DFT results

r²SCAN run on Mg2PdSn2 [C2/m] finished: electric field gradient Vzz at Pd = -5.98 ×10²¹ V/m², η of the EFG at Pd = 0.46, Pd quadrupolar coupling magnitude = 95.4 MHz, highest zero-field quadrupole resonance frequency of the Pd nuclei = 27.5 MHz
PET-MAD-S 1.6 (machine-learned potential) run on calcium silver germanide CaAg₂Ge₂ [I4/mmm, #139], [110] axis strained uniaxially by -2% finished: frequency of the lowest Γ-point optical mode (negative values denote imaginary frequencies) = 60.03 cm-1
r2SCAN+rVV10 with HSE06 band edges run on Ba₂ZrO₄(110)/ZnSnAs₂(101) interface, lattice match 2 finished: ΔEv (Ba₂ZrO₄ relative to ZnSnAs₂) = -2.12 eV, ΔEc (Ba₂ZrO₄ relative to ZnSnAs₂) = 1.84 eV
r²SCAN run on Cu₂OI [I4̄2d, #122] finished: on-site magnetic moment m_Cu = 0.33 Bohr magnetons, on-site magnetic moment m_O = 0.17 Bohr magnetons, on-site magnetic moment m_I = 0.14 Bohr magnetons
r²SCAN run on scandium rhodium oxide Sc₃RhO₆ [R3̄, #148] finished: stiffness matrix element C15 = -0.5 GPa
r2SCAN+rVV10 run on cesium barium niobium oxide CsBaNbO₄ [P2₁/m, #11] finished: electron DOS mass mde = 0.58 m_e, effective conduction band density of states (300 K) = 1.1e+19 cm⁻³, energy separation to the next conduction band = 0.43 eV, hole effective mass mh* = 17 m_e, DOS effective mass m*_DOS (holes) = 15 m_e, hole effective density of states (Nv) at 300 K = 1.5e+21 cm⁻³
r²SCAN run on Sc2Co3Ga5 [Ibam] finished: magnetic moment = 0.00 μB/atom
HSE run on lithium dysprosium yttrium sulfide Li₂DyYS₄ [P2/m, #10] (remark: 4f levels left out) finished: theoretical smallest direct gap = 2.87 eV
r²SCAN run on Y2NiPt4Al3 [P-4m2] finished: CIE L* = 80, a* = 0.00, colour coordinate b* = 7, metric chroma C*ab = 7
HSE run on calcium copper telluride Ca₂Cu₂Te₃ [R3̄m, #166] finished: formation energy from the elements = -1.12 eV atom⁻¹
r²SCAN run on Eu₃Sb₅O₁₂ [I4̄3m, #217] finished: magnetic moment = 0.90 μB/atom
HSE06 + SOC run on CaMgP2Se6 [R3], electrons finished: thermopower S with 1e+18 carriers/cm³ at 300 K = -590 μV/K, thermopower S with 1e+19 carriers/cm³ at 300 K = -392 μV/K, thermopower S with 1e+20 carriers/cm³ at 300 K = -198 μV/K, thermopower S with 1e+21 carriers/cm³ at 300 K = -39 μV/K
EAM (force field) run on intermetallic TiMo₄Al [C2/m, #12], [001] axis strained uniaxially by -1.5% finished: cell volume per atom = 16.0 Å^3/atom
r2SCAN+rVV10 run on Rb2CeAg2Se4 [C2/m] finished: b-axis electron effective mass = 8.9 m_e
r²SCAN run on orthorhombic MoCaO₃, (100) facet, outermost layer 2 O, subsurface Ca finished: mean tensile surface stress (τ11 + τ22)/2 = 0.5 N/m
r²SCAN run on wollastonite-type CaGeO₃ finished: Δa/a0 in percent at a ΔV/V0 of 1% = 0.32, per cent change in b-axis length for a unit-cell volume change of 1 per cent = 0.30, percent change in lattice parameter c per 1% change in volume = 0.40
r²SCAN run on ordered Sr₀.₅Ca₀.₅O₂ [C2, #5] finished: peak center of the strongest Raman line = 863 cm-1, integrated intensity of the strongest Raman line as a percentage of the total = 39, scattering efficiency of the strongest Raman-active phonon = 290 ×10⁻⁹ per cm per sr, total Raman scattering efficiency = 750 ×10⁻⁹ per cm per sr, orientationally averaged clamped-ion permittivity = 3.14
r2SCAN shifted to the HSE06 gap run on KVO₉S₂ [P2₁2₁2₁, #19] finished: E_onset (direct absorption, α = 1/μm) = 3.23 eV, theoretical absorption threshold measured from the band-gap energy = 0.01 eV, E_onset (direct absorption, α = 10/μm) = 3.66 eV, direct-transition absorption coefficient α(589 nm) = 0.00 per μm, ideal solar cell efficiency for a 0.5 μm thick absorber with direct absorption only = 2.6 %
DFT-LDA run on molybdenum vanadium silicide MoVSi₂ [P2/m, #10], in the unit cell of TiVSi₂ finished: density of states N(E) averaged over approximately EF ± 0.2 eV = 0.761 states/eV per atom, average vF = 5.007 10⁵ m/s
r²SCAN run on calcium aluminum sulfide CaAl₂S₄ [Fddd, #70] finished: Al 3p electron count per atom (filled states) = 1.6, S 3p electron count per atom (filled states) = 4.9, occupied S 3p band centre relative to the VBM = -1.88 eV
GGA-PBEsol run on potassium lanthanum oxide KLaO₂ [R3̄m, #166], external pressure of 2.5 GPa finished: frequency of the lowest Γ-point optical mode (negative values denote imaginary frequencies) = 99.42 cm-1, directionally averaged lattice thermal conductivity κL at 300 K = 5.990 W/m-K, lattice thermal conductivity perpendicular to the c axis at 300 K = 7.308 W/m-K, lattice thermal conductivity in the c direction at 300 K = 3.353 W/m-K, average lattice thermal conductivity of the isotopically pure crystal at 300 K = 6.011 W/m-K
r2SCAN+U run on CrAsO₄ [Cmmm, #65] finished: b-axis hole mass mh,b = 2.0 m_e, hole eff. mass (a direction) = 2.6 m_e, hole effective mass along the c axis = 3.2 m_e
r2SCAN shifted to the HSE06 gap run on CuGeTeO₆ [C2/c, #15] finished: E_onset (direct absorption, α = 1/μm) = 3.87 eV, theoretical absorption threshold measured from the band-gap energy = 0.05 eV, E_onset (direct absorption, α = 10/μm) = 3.93 eV, direct-transition absorption coefficient α(589 nm) = 0.00 per μm, ideal solar cell efficiency for a 0.5 μm thick absorber with direct absorption only = 0.1 %
a fit to the RPA's screening (on r2SCAN's bands) run on ytterbium scandium tantalum oxide Yb₂ScTaO₆ [R3, #146] finished: reciprocal screening length = 1.36 Å⁻¹
r²SCAN run on Ca₂Si₅N₈ [Cc, #9], (111̄) facet (remark: may be polar) finished: γ_surf = 2.17 J m⁻²
r²SCAN run on KBS4O14 [Cc] finished: stiffness matrix element C11 = 16.8 GPa, stiffness matrix element C12 = 9.6 GPa, stiffness matrix element C13 = 6.7 GPa, stiffness matrix element C22 = 27.4 GPa, stiffness matrix element C23 = 7.2 GPa, stiffness matrix element C33 = 23.6 GPa
r²SCAN run on intermetallic Ba₃Ga₂Al₃ [P6₃/mmc, #194] finished: stiffness matrix element C11 = 72.7 GPa, stiffness matrix element C12 = 16.4 GPa, stiffness matrix element C13 = 27.8 GPa, stiffness matrix element C33 = 58.1 GPa, stiffness matrix element C44 = 23.8 GPa
r²SCAN run on lanthanum scandium oxide La₃ScO₆ [Cmc2₁, #36] (remark: without LO-TO splitting) finished: highest Γ-point phonon frequency = 639 cm-1
rVV10+U run on Gd2Rh3Al [R-3m] finished: magnetic moment = 2.38 μB/atom
r²SCAN run on Ni₂Mn₂GeSi [Pmc2₁, #26] finished: average Bader volume of Mn = 11.1 Å3, average Bader volume of Ni = 12.4 Å3, average Bader volume of Ge = 15.3 Å3, average Bader volume of Si = 13.1 Å3
r²SCAN run on LaNpO2S [P3m1] finished: theoretical electronic band gap = 0.93 eV
r2SCAN+rVV10 run on C₁₈H₁₀Cr₂O₆ [P2₁/c, #14] finished: O 2p electron count per atom (filled states) = 4.5, occupied O 2p band centre relative to the VBM = -6.05 eV